Calculated properties

When K₃Mn₂SnBr₉ (P3̄m1) is calculated with r2SCAN+U+rVV10, the max. atomic-sphere spin moment m_s is 4.49 Bohr magnetons.
When Pu₂CS (R3̄m) is calculated with r²SCAN, the max. atomic-sphere spin moment m_s is 4.34 Bohr magnetons.
When Ba4Np3S10 (I4/mmm) is calculated with r2SCAN+rVV10, the max. atomic-sphere spin moment m_s is 2.85 Bohr magnetons.
When GdNiSb2 (P4/nmm) is calculated with r²SCAN, the max. atomic-sphere spin moment m_s is 7.10 Bohr magnetons.
When Ni₄PdCu₇ (P1̄) is calculated with r²SCAN, the max. atomic-sphere spin moment m_s is 0.44 Bohr magnetons.
When V₃MnRu₄ (Pmmm) is calculated with r²SCAN, the max. atomic-sphere spin moment m_s is 3.75 Bohr magnetons.
We ran r²SCAN on UAu₂Al (Pnma) and found that its max. atomic-sphere spin moment m_s is 2.56 Bohr magnetons, its average spin splitting in the highest 1 eV of occupied states is 0.028 eV, its average spin splitting in the lowest 1 eV of unoccupied states is 0.053 eV and its energy of the lowest competing magnetic order relative to the lowest altermagnetic order is 7.3 meV per magnetic atom.
When Na₂MnHf₂Se₆ (C2/m) is calculated with r2SCAN+rVV10, the max. atomic-sphere spin moment m_s is 4.41 Bohr magnetons.
When UOCl (R3̄m) is calculated with r2SCAN+rVV10, the max. atomic-sphere spin moment m_s is 2.15 Bohr magnetons.
When FeTa₂S₄ (P3̄m1) is calculated with r2SCAN+rVV10, the max. atomic-sphere spin moment m_s is 3.07 Bohr magnetons.
We ran r²SCAN on ScMn₆AlGe₅ (P6̄m2) and found that its max. atomic-sphere spin moment m_s is 3.05 Bohr magnetons and its energy of the lowest competing magnetic order relative to the lowest altermagnetic order is -56 meV per magnetic atom.
We ran r²SCAN on YTi₂ (Cmcm) and found that its max. atomic-sphere spin moment m_s is 0.78 Bohr magnetons, its average spin splitting in the highest 1 eV of occupied states is 0.047 eV, its average spin splitting in the lowest 1 eV of unoccupied states is 0.085 eV, its maximum spin polarisation of the current is 13 % and its energy of the lowest competing magnetic order relative to the lowest altermagnetic order is 7.6 meV per magnetic atom.
We ran r²SCAN on LaFeCoGe2 (I-4m2) and found that its max. atomic-sphere spin moment m_s is 2.60 Bohr magnetons.
We ran r²SCAN on Sr2MnS3 (Pnma) and found that its max. atomic-sphere spin moment m_s is 4.06 Bohr magnetons and its energy of the lowest competing magnetic order relative to the lowest altermagnetic order is -60 meV per magnetic atom.
We ran r²SCAN on Zr5Co2Pd (I4/mcm) and found that its max. atomic-sphere spin moment m_s is 0.39 Bohr magnetons and its energy of the lowest competing magnetic order relative to the lowest altermagnetic order is -0.6 meV per magnetic atom.
When Ti₅In₂Ga (I4/mmm) is calculated with r²SCAN, the max. atomic-sphere spin moment m_s is 0.58 Bohr magnetons and the energy of the lowest competing magnetic order relative to the lowest altermagnetic order is -14 meV per magnetic atom.
When NiAs-type NiSe is calculated with r²SCAN, the max. atomic-sphere spin moment m_s is 1.13 Bohr magnetons, the average spin splitting in the highest 1 eV of occupied states is 0.215 eV, the average spin splitting in the lowest 1 eV of unoccupied states is 0.15 eV and the energy of the lowest competing magnetic order relative to the lowest altermagnetic order is 107 meV per magnetic atom.
We ran r²SCAN on Co₂ZnGa (I4/mmm) and found that its max. atomic-sphere spin moment m_s is 1.16 Bohr magnetons.
We ran r²SCAN on CuSnVS4 (Imma) and found that its max. atomic-sphere spin moment m_s is 1.72 Bohr magnetons and its energy of the lowest competing magnetic order relative to the lowest altermagnetic order is -15 meV per magnetic atom.
When GdNiBi (F4̄3m) is calculated with r²SCAN, the max. atomic-sphere spin moment m_s is 7.06 Bohr magnetons.
We ran r²SCAN on Fe₃SnGe₂ (P6/mmm) and found that its max. atomic-sphere spin moment m_s is 2.42 Bohr magnetons.
When Fr₂Np₃O₈(TeO₃)₂ (P1̄) is calculated with r2SCAN+U, the max. atomic-sphere spin moment m_s is 0.83 Bohr magnetons.
We ran r²SCAN on Ca₃Mn₂Cu₂P₄ (P3̄m1) and found that its max. atomic-sphere spin moment m_s is 3.81 Bohr magnetons.
We ran r²SCAN on Ca₂CoGa₃ (P6₃/mmc) and found that its max. atomic-sphere spin moment m_s is 1.33 Bohr magnetons and its energy of the lowest competing magnetic order relative to the lowest altermagnetic order is -50 meV per magnetic atom.